| Formula | Symmetry | Functional | Remark | Result |
|---|---|---|---|---|
| Li₂O | Fm3̄m | DFT (PBE) | - | unit cell volume 102.2 Å³; number of formula units Z 4 |
| B₃Br₂ClO₉Sn₆ | R3 | SevenNet-0 (machine-learned potential) | - | unit cell volume (hexagonal axes) 1247 Å³; number of formula units Z 3 |
| AlO₄Ta | C2/m | DFT (PBE) | - | unit cell volume (24 atoms) 290.2 Å³ |
| Ta4Nb3W | P4/mmm | PET-OMat-S (machine-learned potential) | - | cell volume V 143.6 Å³; number of formula units Z 1; volume per atom 17.95 Å³ |
| Hf₄W | I4/m | DFT (PBEsol) | - | cell volume V 202.0 Å³; number of formula units Z 2; volume per atom 20.20 Å³ |
| Rb2NaAuO | P4/mmm | SevenNet-l3i5+D3(BJ) (machine-learned potential) | - | cell volume 140.4 Å³; number of atoms in the cell 5 |
| ordered Cd₀.₅Hg₀.₅Se₀.₅Te₀.₅ | R3m | Stillinger-Weber (force field) | - | unit cell volume (hexagonal axes, 12 atoms) 370.7 Å³ |
| Na2Ag2Cl3Br | P4/mmm | r2SCAN+D3(BJ)-ATM | - | volume of the conventional unit cell 176.6 Å³; number of atoms in the cell 8 |
| Cu₂Ga₂Hf | I4/mmm | r2SCAN meta-GGA | - | unit-cell volume 151.2 Å³; number of atoms in the cell 10 |
| TiAl2 | Cmmm | EAM (force field) | - | unit cell volume (12 atoms) 205.5 Å³; volume per atom 17.12 Å³ |
| cristobalite-like BO₄P | - | DFT (PBEsol) | - | cell volume V (12 atoms) 128.3 Å³ |
| NiSi₂Zr | Cmcm | DFT (PBEsol) | - | unit cell volume 229.5 Å³; number of atoms in the cell 16 |
| ordered W₀.₅Mo₀.₅N | P6̄m2 | DFT (PBE) | - | conventional cell volume 41.12 Å³; number of atoms in the cell 4 |
| FeMnNi₄Pt₄ | P2/m | r2SCAN+rVV10 | not the ground state | cell volume (Z = 1) 131.0 Å³; volume per atom 13.10 Å³ |
| CoSc₂Si₂ | C2/m | DFT (PBE) | - | volume of the unit cell 323.2 Å³; number of formula units Z 4 |
| Rb2K2AgAuP2 | Pm | DFT (PBEsol) | - | cell volume 460.9 Å³; number of atoms in the cell 16 |